First-principles data

Calculations on the lanthanum manganese palladium oxide La<sub>2</sub>MnPdO<sub>6</sub> [P2<sub>1</sub>/c, #14] with r²SCAN+U yield a mass density of 7.07 g cm⁻³. With r²SCAN, we obtain for MgPt(CN)2 [Immm] a mass density of 5.53 g cm⁻³, an energy above the convex hull of competing phases of 265 meV/atom, a cohesive energy (E<sub>coh</sub>) of 5.60 eV atom⁻¹ and a D(E<sub>F</sub>) of 0.09 per eV per atom. With r²SCAN, we obtain for the barium copper oxide BaCu<sub>2</sub>O<sub>2</sub> [I4<sub>1</sub>/amd, #141] a mass density of 5.98 g cm⁻³ and a cohesive energy (E<sub>coh</sub>) of 4.60 eV atom⁻¹. Calculations on BeMn(BO<sub>3</sub>)<sub>2</sub> [R-3, #148] with r²SCAN+U yield a mass density of 3.94 g cm⁻³. Calculations on the cesium lutetium chloride Cs<sub>3</sub>LuCl<sub>6</sub> [P2<sub>1</sub>/c, #14] with GGA-PBE yield a mass density of 3.33 g cm⁻³, an energy above the convex hull of competing phases of 9 meV/atom and a cohesive energy (E<sub>coh</sub>) of 3.68 eV atom⁻¹. Calculations on MnAl2O4 spinel [Fd-3m] with GGA-PBE yield a mass density of 4.08 g cm⁻³, an energy above the convex hull of competing phases of -6 meV/atom and a cohesive energy (E<sub>coh</sub>) of 5.86 eV atom⁻¹. In experiments on it, the density is 4.077 g/cm³ (spinel, calculated from cell). Calculations on RbSbClF5 [Cmcm] with r²SCAN yield a mass density of 3.53 g cm⁻³, an energy above the convex hull of competing phases of 10 meV/atom and a cohesive energy (E<sub>coh</sub>) of 3.65 eV atom⁻¹. Calculations on V<sub>2</sub>SBrCl [P-3m1, #164] with r²SCAN+rVV10 yield a mass density of 4.08 g cm⁻³, an energy above the convex hull of competing phases of 59 meV/atom and a cohesive energy (E<sub>coh</sub>) of 4.54 eV atom⁻¹.